DFT results

1. In5GaAs2Sb4 in C2: r²SCAN+D3(BJ)-ATM cell volume 752.9 Å³, number of formula units Z 2
2. tetragonal Ge3C in P-4m2, #115: GFN1-xTB (tight binding) cell volume 73.12 Å³, number of atoms in the cell 4, volume per atom 18.28 Å³
3. Ga3BP3Sb in Amm2: AM05 cell volume (16 atoms) 312.5 Å³
4. LaNiO3 in R-3c: MACE-MPA-0 (machine-learned potential) cell volume (hexagonal axes, Z = 6) 356.3 Å³, volume per atom 11.88 Å³
5. tetragonal HfZn in P4/nmm, #129: r²SCAN cell volume 72.09 Å³, number of formula units Z 2, volume per atom 18.02 Å³
6. tetragonal TiIr8 in I4/mmm, #139: PET-OMat-S (machine-learned potential) cell volume 262.6 Å³, number of formula units Z 2
7. rhombohedral In2GaAlS6 in R3, #146: GGA-PBE cell volume (hexagonal axes, 30 atoms) 610.5 Å³
8. monoclinic K3ScH6 in C2/m, #12: GGA-PBEsol cell volume 352.2 Å³, number of formula units Z 2, volume per atom 17.61 Å³
9. hexagonal ScAuAl in P-62c, #190: GGA-PBEsol cell volume (Z = 6) 326.0 Å³
10. monoclinic Mo3S4Se2 in Cm, #8: GFN1-xTB (tight binding) (remark: doubtful: it relaxed to a cell whose proportions differ from the given one's by over 8%) cell volume (18 atoms) 330.8 Å³, volume per atom 18.38 Å³
11. MoSb2 in Pnnm: GGA-PBEsol cell volume 137.9 Å³, number of atoms in the cell 6
12. Mg3NF3 in Pm-3m: GGA-PBEsol cell volume 74.64 Å³, number of formula units Z 1